DFT results

* In$_{2}$Ru (space group P4/mmm): r2SCAN shear modulus μ 61 GPa, elastic modulus (E) 156 GPa
* As$_{2}$MgSr$_{2}$ (space group Cmc2$_{1}$): r2SCAN+rVV10 shear modulus μ 28.3 GPa, elastic modulus (E) 70.0 GPa, Poisson coefficient 0.24, density 4.07 g/cm^3, B 43.5 GPa, universal anisotropy index (5G_V/G$_{R}$ + K$_{V}$/K$_{R}$ − 6) 0.43
* Ag$_{2}$BiScSe$_{4}$ (space group P2/m): r2SCAN shear modulus μ 19.3 GPa, elastic modulus (E) 52.5 GPa, Poisson coefficient 0.36, density 6.93 g/cm^3, B 62.8 GPa, universal anisotropy index (5G_V/G$_{R}$ + K$_{V}$/K$_{R}$ − 6) 1.3
* Cu$_{3}$Po$_{4}$Zn (space group I$\bar{4}$2m): r2SCAN+rVV10 shear modulus μ 5 GPa, elastic modulus (E) 13 GPa
* FeOsO4 (space group I41md): r2SCAN+U shear modulus μ 94 GPa, elastic modulus (E) 248 GPa
* AlNi$_{5}$Te$_{2}$ (space group I4/mmm): r2SCAN+rVV10 shear modulus μ 34.5 GPa, elastic modulus (E) 83.8 GPa, Poisson coefficient 0.22, density 7.44 g/cm^3, B 46.5 GPa, universal anisotropy index (5G_V/G$_{R}$ + K$_{V}$/K$_{R}$ − 6) 1.6
* SbScSe$_{3}$ (space group R3m): r2SCAN+rVV10 shear modulus μ 23.1 GPa, elastic modulus (E) 57.6 GPa, Poisson coefficient 0.25, density 5.26 g/cm^3, B 36.0 GPa, universal anisotropy index (5G_V/G$_{R}$ + K$_{V}$/K$_{R}$ − 6) 1.0
* ThTa26C27 (space group Fm-3m): r2SCAN shear modulus μ 208 GPa, elastic modulus (E) 513 GPa